First-principles data

At the DFT (LDA) level, TaVSe5 (I4mm, #107) shows a conventional cell volume (14 atoms) of 499.6 Å³.
According to r2SCAN+U+rVV10, K2MoOCl5 (Pnma, #62) has a conventional cell volume (Z = 4) of 875.2 Å³.
According to DFT-r2SCAN, K2Na3I5 (I4/mmm, #139) has a conventional cell volume of 768.1 Å³, a number of formula units Z of 2 and a volume per atom of 38.41 Å³.
At the DFT-PBEsol level, Tl2CdGeS4 (I-42m, #121) shows a conventional cell volume (16 atoms) of 383.2 Å³.
According to DFT-PBEsol, Ce3Sn (Pm-3m, #221) has a conventional cell volume of 102.7 Å³ and a number of atoms in the cell of 4.
At the vdW-DF3-opt1 level, CrCu4 (C2/m, #12) shows a conventional cell volume (10 atoms) of 113.3 Å³.
At the DFT-PBE level, tetragonal SrTiO3 shows a conventional cell volume (20 atoms) of 245.1 Å³.
According to DFT-PBEsol, PbPdBN (P4/nmm, #129) has a conventional cell volume (Z = 2) of 116.3 Å³.